First-principles data

Al3Ga3As4Sb2 (Cm) by PBE => cell volume (24 atoms) 614.9 Å³
Ba3O(TeO3)2 (C2/c) by r²SCAN => cell volume V 2035 Å³, number of atoms in the cell 96, volume per atom 21.20 Å³
RuNiCuAl3 (Cmcm) by PBEsol => unit cell volume (Z = 4) 309.0 Å³
Fe8O9(OH)6 (C2) by r²SCAN+U+rVV10 => conventional cell volume (Z = 2) 523.2 Å³
Ti2O (Pnnm) by r²SCAN => volume of the conventional unit cell 217.3 Å³, number of atoms in the cell 18
AlB2-type HfB2 (P6/mmm) by r²SCAN => conventional cell volume 29.58 Å³, number of formula units Z 1
CaYS2 (C2/m) by HSE06 => unit cell volume (Z = 2) 173.8 Å³
Na2ZnSe2 (Ibam) by PET-OMat-S+D3(BJ) (machine-learned potential) => cell volume V 457.0 Å³, number of formula units Z 4